Calculations on tetragonal Ni2CoIrSi2 [P4mm] with SevenNet-l3i5 (machine-learned potential) yield a lowest optical-branch frequency at the BZ center (negative for an imaginary mode) of 109.6 cm⁻¹.
With r²SCAN, we obtain for orthorhombic PNS [I2_12_12_1] a lowest optical-branch frequency at the BZ center (negative for an imaginary mode) of 108.6 cm⁻¹, an average electronic part of the relative permittivity of 4.803 and a n_∞ (orientational average) of 2.192.
With PET-OMat-S (machine-learned potential), we obtain for tetragonal ordered BaZn0.5Cd0.5 [P4/mmm] a lowest optical-branch frequency at the BZ center (negative for an imaginary mode) of 37.37 cm⁻¹.
With LDA, we obtain for tetragonal PbZnAg2Se4 [I-4] a lowest optical-branch frequency at the BZ center (negative for an imaginary mode) of 28.17 cm⁻¹.
With PBEsol, we obtain for tetragonal InTlTe2 [I-4m2] a lowest optical-branch frequency at the BZ center (negative for an imaginary mode) of 27.55 cm⁻¹.
With SevenNet-0 (machine-learned potential), we obtain for PdZn5 [P-62m] (remark: doubtful: it relaxed to a cell whose proportions differ from the given one's by over 8%) a lowest optical-branch frequency at the BZ center (negative for an imaginary mode) of 51.19 cm⁻¹.
Calculations on tetragonal Mg2Be2SeTe3 [P-4m2] with MACE-MPA-0+D3(BJ) (machine-learned potential) yield a lowest optical-branch frequency at the BZ center (negative for an imaginary mode) of 23.98 cm⁻¹.
With PET-OMAD-S (machine-learned potential), we obtain for hexagonal AgCl [P6_3/mmc] a lowest optical-branch frequency at the BZ center (negative for an imaginary mode) of -58.89 cm⁻¹.
With WC, we obtain for tetragonal Hf2N2S [I4/mmm] a lowest optical-branch frequency at the BZ center (negative for an imaginary mode) of -32.50 cm⁻¹.
With MACE-MPA-0 (machine-learned potential), we obtain for BaIr2Pd [R3m] a lowest optical-branch frequency at the BZ center (negative for an imaginary mode) of 46.46 cm⁻¹.
Calculations on AgNaSn2Br6 [R3] with SevenNet-0 (machine-learned potential) yield a lowest optical-branch frequency at the BZ center (negative for an imaginary mode) of 10.41 cm⁻¹.
With PET-OMat-S (machine-learned potential), we obtain for TaMn2 [I4/mmm] a lowest optical-branch frequency at the BZ center (negative for an imaginary mode) of 145.2 cm⁻¹.
With r²SCAN, we obtain for HfZr4Au [P4/mmm] a lowest optical-branch frequency at the BZ center (negative for an imaginary mode) of 55.90 cm⁻¹.
With PBEsol, we obtain for rhombohedral CrCdF6 [R-3] a lowest optical-branch frequency at the BZ center (negative for an imaginary mode) of 101.7 cm⁻¹.
Calculations on Y2PSb [P4/mmm] with MACE-MPA-0 (machine-learned potential) yield a lowest optical-branch frequency at the BZ center (negative for an imaginary mode) of 67.36 cm⁻¹.
With r²SCAN, we obtain for rhombohedral Zn4AgAu3 [R-3m] a lowest optical-branch frequency at the BZ center (negative for an imaginary mode) of 38.90 cm⁻¹.
With r²SCAN, we obtain for thortveitite-type Sc2Si2O7 (biaxially strained by +2.4% in the (001) plane, cell otherwise fixed) a lowest optical-branch frequency at the BZ center (negative for an imaginary mode) of 142.8 cm⁻¹, an average electronic part of the relative permittivity of 3.346 and a n_∞ (orientational average) of 1.829. Experiment gives unstrained Sc2Si2O7 (C2/m) a refractive index of 1.754 (at 589 nm, least principal value).
Calculations on orthorhombic AuV5 [Cmmm] with r²SCAN yield a lowest optical-branch frequency at the BZ center (negative for an imaginary mode) of 118.7 cm⁻¹.
Calculations on rhombohedral LuLiS2 [R-3m] with PBEsol yield a lowest optical-branch frequency at the BZ center (negative for an imaginary mode) of 155.5 cm⁻¹, an average electronic part of the relative permittivity of 6.318, a n_∞ (orientational average) of 2.514 and a n_e − n_o of -0.270.
With r²SCAN, we obtain for CaIn2TiO6 [R3] a lowest optical-branch frequency at the BZ center (negative for an imaginary mode) of 128.0 cm⁻¹, an average electronic part of the relative permittivity of 4.549, a n_∞ (orientational average) of 2.133 and a n_e − n_o of -0.079.
With PET-OMAD-S (machine-learned potential), we obtain for hexagonal ZnCuLa2Si2 [P-6m2] a lowest optical-branch frequency at the BZ center (negative for an imaginary mode) of 78.76 cm⁻¹.
Calculations on rhombohedral InPd3Mg2 [R-3m] with r²SCAN yield a lowest optical-branch frequency at the BZ center (negative for an imaginary mode) of -42.46 cm⁻¹.
Calculations on orthorhombic Cr3Ti [Immm] with SevenNet-0 (machine-learned potential) (remark: doubtful: it relaxed to a cell whose proportions differ from the given one's by over 8%) yield a lowest optical-branch frequency at the BZ center (negative for an imaginary mode) of 146.3 cm⁻¹.
Calculations on monoclinic ZrSnNa2Se4 [P2/m] with PET-OMAD-S (machine-learned potential) yield a lowest optical-branch frequency at the BZ center (negative for an imaginary mode) of 58.26 cm⁻¹.